{"compound": "tetragonal Ir3La2RhSn4", "space_group": "P-4m2", "method": "r²SCAN", "energy above hull [meV/atom]": 0.0, "cohesive energy [eV/atom]": 5.49, "states at Fermi level [per eV per atom]": 0.56, "unenhanced Sommerfeld coefficient [mJ/(mol K²)]": 13.2, "density [g/cm³]": 10.84, "formation energy with spin-orbit coupling [eV/atom]": -0.714}
{"compound": "triclinic Ca3NiSr", "space_group": "P-1", "method": "r2SCAN+rVV10", "energy above hull [meV/atom]": 43, "cohesive energy [eV/atom]": 2.70, "states at Fermi level [per eV per atom]": 0.76, "unenhanced Sommerfeld coefficient [mJ/(mol K²)]": 9.00, "density [g/cm³]": 2.47}
{"compound": "Pd3Sn-based alloy with site fractions of 5/15 Ag on the Pd sublattice and 2/5 Sb on the Sn sublattice", "method": "r²SCAN", "remark": "it fails the test of stability", "volume change on forming from the elements [%]": -10.8, "heat of formation [eV/atom]": -0.320, "energy above competing phases [eV/atom]": 0.077}
{"compound": "trigonal Mg2O8P2Sr", "space_group": "P-3", "method": "r²SCAN", "isochoric heat capacity (50 K) [J/(mol K)]": 44, "isochoric heat capacity (100 K) [J/(mol K)]": 96, "isochoric heat capacity (200 K) [J/(mol K)]": 169, "isochoric heat capacity (298 K) [J/(mol K)]": 214, "isochoric heat capacity (600 K) [J/(mol K)]": 282, "isochoric heat capacity (1000 K) [J/(mol K)]": 307}
{"compound": "orthorhombic Ce2CuGe6", "space_group": "Amm2", "method": "r²SCAN", "energy above hull [meV/atom]": 62, "cohesive energy [eV/atom]": 4.36, "states at Fermi level [per eV per atom]": 0.50, "unenhanced Sommerfeld coefficient [mJ/(mol K²)]": 10.53, "density [g/cm³]": 6.94}
{"compound": "SmZn", "space_group": "Pm-3m", "method": "r²SCAN", "states at Fermi level [per eV per atom]": 1.10, "unenhanced Sommerfeld coefficient [mJ/(mol K²)]": 5.20, "density [g/cm³]": 7.56, "net moment without 4f moments [μB per formula unit]": 0.21}
{"compound": "orthorhombic Al2AuRh", "space_group": "Amm2", "method": "r²SCAN", "energy above hull [meV/atom]": 84, "cohesive energy [eV/atom]": 4.72, "states at Fermi level [per eV per atom]": 0.35, "unenhanced Sommerfeld coefficient [mJ/(mol K²)]": 3.28, "density [g/cm³]": 9.59, "formation energy with spin-orbit coupling [eV/atom]": -0.713}
{"compound": "hexagonal CrMnN2", "space_group": "P63/mmc", "method": "r²SCAN", "energy above hull [meV/atom]": 230, "cohesive energy [eV/atom]": 4.57, "states at Fermi level [per eV per atom]": 0.24, "unenhanced Sommerfeld coefficient [mJ/(mol K²)]": 2.24, "density [g/cm³]": 6.30}
{"compound": "orthorhombic CoGa3", "space_group": "Cmcm", "measured": "CoGa3 (tetragonal, P42/mnm): Sommerfeld coefficient 2.5 mJ/(mol K²)", "method": "r²SCAN", "energy above hull [meV/atom]": 77, "cohesive energy [eV/atom]": 3.42, "states at Fermi level [per eV per atom]": 0.20, "unenhanced Sommerfeld coefficient [mJ/(mol K²)]": 1.88, "density [g/cm³]": 7.81}
{"compound": "orthorhombic As2Ca2Cd", "space_group": "Cmc21", "method": "r2SCAN+rVV10", "isochoric heat capacity (50 K) [J/(mol K)]": 42.5, "isochoric heat capacity (100 K) [J/(mol K)]": 87.0, "isochoric heat capacity (200 K) [J/(mol K)]": 113.0, "isochoric heat capacity (298 K) [J/(mol K)]": 119.0, "isochoric heat capacity (600 K) [J/(mol K)]": 123.5, "isochoric heat capacity (1000 K) [J/(mol K)]": 124.0}
{"compound": "tetragonal B2Co2La", "space_group": "I4/mmm", "system": "-2% (001) biaxial strain", "method": "PBEsol+DMFT", "electronic heat capacity coefficient γ [mJ/(mol K²)]": 5.900}
{"compound": "orthorhombic In4Pd2Y5", "space_group": "Pbam", "method": "r²SCAN", "energy above hull [meV/atom]": 0.0, "cohesive energy [eV/atom]": 4.29, "states at Fermi level [per eV per atom]": 0.59, "unenhanced Sommerfeld coefficient [mJ/(mol K²)]": 15.3, "density [g/cm³]": 6.91}
{"compound": "trigonal Ba7Ca2", "space_group": "P-31m", "method": "r²SCAN", "energy above hull [meV/atom]": 5, "cohesive energy [eV/atom]": 2.04, "states at Fermi level [per eV per atom]": 0.78, "unenhanced Sommerfeld coefficient [mJ/(mol K²)]": 16.65, "density [g/cm³]": 3.07}
{"compound": "tetragonal Al6HfZr", "space_group": "I4mm", "method": "r2SCAN, harmonic, at constant volume", "harmonic heat capacity at 298 K by r2SCAN [J/(mol K)]": 177.6}
{"compound": "cubic AuGaSn", "space_group": "F-43m", "method": "r²SCAN", "energy above hull [meV/atom]": 51, "cohesive energy [eV/atom]": 3.29, "states at Fermi level [per eV per atom]": 0.30, "unenhanced Sommerfeld coefficient [mJ/(mol K²)]": 2.13, "density [g/cm³]": 9.66, "formation energy with spin-orbit coupling [eV/atom]": -0.131}
{"compound": "cubic InNi4Pt", "space_group": "F-43m", "method": "r²SCAN", "energy above hull [meV/atom]": 135, "cohesive energy [eV/atom]": 4.52, "states at Fermi level [per eV per atom]": 0.79, "unenhanced Sommerfeld coefficient [mJ/(mol K²)]": 11.16, "density [g/cm³]": 11.89, "formation energy with spin-orbit coupling [eV/atom]": -0.069}
{"compound": "rhombohedral Ba3MoO6", "space_group": "R-3", "method": "r²SCAN", "isochoric heat capacity (50 K) [J/(mol K)]": 55, "isochoric heat capacity (100 K) [J/(mol K)]": 111, "isochoric heat capacity (200 K) [J/(mol K)]": 178, "isochoric heat capacity (298 K) [J/(mol K)]": 209, "isochoric heat capacity (600 K) [J/(mol K)]": 237, "isochoric heat capacity (1000 K) [J/(mol K)]": 245}
{"compound": "cubic CdNi", "space_group": "Fd-3m", "method": "PBEsol+DMFT at 600 K with a fixed double counting", "magnetic ions' share of the states at the poorer edge of the gap by DMFT, taken as 0 if there is no gap or a wide band sets it [%]": 0.00, "electronic heat capacity coefficient by DMFT [mJ/(mol K²)]": 6.66}
{"compound": "Sc2InS4", "space_group": "C2/m", "method": "a learned potential, quasi-harmonic to first order, at constant pressure, without any electrons' part, on a structure that the potential relaxed and DFT didn't", "heat capacity at constant pressure at 300 K by a learned potential [J/(mol K)]": 157.5}
{"compound": "tetragonal PdPt2Zr", "space_group": "P4/mmm", "method": "r²SCAN", "energy above hull [meV/atom]": 0.0, "cohesive energy [eV/atom]": 6.32, "states at Fermi level [per eV per atom]": 0.13, "unenhanced Sommerfeld coefficient [mJ/(mol K²)]": 1.24, "density [g/cm³]": 15.1, "formation energy with spin-orbit coupling [eV/atom]": -1.014}
{"compound": "LaMgPd2Al", "space_group": "P4/nmm", "method": "r2SCAN, harmonic", "ratio of the lowest phonon gap's upper edge to its lower (1 if there is no gap) by r2SCAN": 1.15, "zero-point energy by r2SCAN [meV per atom]": 28.5, "vibrational entropy at 298 K by r2SCAN [J/(mol K)]": 188.0}
{"compound": "rhombohedral In2ScY4", "space_group": "R-3m", "method": "r²SCAN", "energy above hull [meV/atom]": 94, "cohesive energy [eV/atom]": 3.95, "states at Fermi level [per eV per atom]": 0.80, "unenhanced Sommerfeld coefficient [mJ/(mol K²)]": 13.16, "density [g/cm³]": 5.22}
{"compound": "Y6CoRh", "space_group": "Pmn21", "method": "r²SCAN", "energy above hull [meV/atom]": 17, "cohesive energy [eV/atom]": 4.63, "states at Fermi level [per eV per atom]": 1.00, "unenhanced Sommerfeld coefficient [mJ/(mol K²)]": 18.80, "density [g/cm³]": 5.38}
{"compound": "rhombohedral LuOPZn", "space_group": "R-3m", "method": "r²SCAN", "vibrational entropy (50 K) [J/(mol K)]": 10.4, "vibrational entropy (100 K) [J/(mol K)]": 34.4, "vibrational entropy (200 K) [J/(mol K)]": 77.6, "vibrational entropy (298 K) [J/(mol K)]": 110.4, "vibrational entropy (600 K) [J/(mol K)]": 175.2, "vibrational entropy (1000 K) [J/(mol K)]": 224.8}
{"compound": "hexagonal Co2Ga3Zr3", "space_group": "P-62m", "system": "strained +6.75% in shear between [1-100] and [0001]", "method": "PBEsol+DMFT", "electronic heat capacity coefficient γ [mJ/(mol K²)]": 12.888}
{"compound": "NbPdAu", "space_group": "Pnma", "method": "r²SCAN", "energy above hull [meV/atom]": 0.0, "cohesive energy [eV/atom]": 4.99, "states at Fermi level [per eV per atom]": 0.51, "unenhanced Sommerfeld coefficient [mJ/(mol K²)]": 3.60, "density [g/cm³]": 13.43, "formation energy with spin-orbit coupling [eV/atom]": -0.365}
{"compound": "orthorhombic FeLa2Sn4", "space_group": "Amm2", "method": "r²SCAN", "energy above hull [meV/atom]": 47, "cohesive energy [eV/atom]": 4.23, "states at Fermi level [per eV per atom]": 0.44, "unenhanced Sommerfeld coefficient [mJ/(mol K²)]": 7.35, "density [g/cm³]": 7.08, "formation energy with spin-orbit coupling [eV/atom]": -0.578}
{"compound": "L10 NiPt", "measured": "Pt0.5Ni0.5 (alloy, disordered fcc, Fm-3m): Sommerfeld coefficient 12.81 mJ/(mol K²) (polycrystal, disordered, low-temperature specific heat)", "method": "PBEsol+DMFT", "electronic heat capacity coefficient γ [mJ/(mol K²)]": 13.666}
{"compound": "tetragonal CuMo2Pt9", "space_group": "P4/mmm", "method": "r²SCAN", "energy above hull [meV/atom]": 65, "cohesive energy [eV/atom]": 5.74, "states at Fermi level [per eV per atom]": 0.61, "unenhanced Sommerfeld coefficient [mJ/(mol K²)]": 17.4, "density [g/cm³]": 18.53, "formation energy with spin-orbit coupling [eV/atom]": -0.206}
{"compound": "triclinic CdO7P2Yb", "space_group": "P-1", "method": "r²SCAN", "energy above hull [meV/atom]": 56, "cohesive energy [eV/atom]": 5.24, "states at Fermi level [per eV per atom]": 0.32, "unenhanced Sommerfeld coefficient [mJ/(mol K²)]": 8.4, "density [g/cm³]": 5.69, "formation energy with spin-orbit coupling [eV/atom]": -2.535}
{"compound": "Zr4C3", "space_group": "C2/m", "method": "r²SCAN", "energy above hull [meV/atom]": 116, "cohesive energy [eV/atom]": 7.33, "states at Fermi level [per eV per atom]": 0.32, "unenhanced Sommerfeld coefficient [mJ/(mol K²)]": 5.18, "density [g/cm³]": 6.38}
{"compound": "rhombohedral Cr8CuMn3Se16", "space_group": "R3m", "method": "r²SCAN", "energy above hull [meV/atom]": 0.0, "cohesive energy [eV/atom]": 3.78, "states at Fermi level [per eV per atom]": 0.17, "unenhanced Sommerfeld coefficient [mJ/(mol K²)]": 11.2, "density [g/cm³]": 5.34}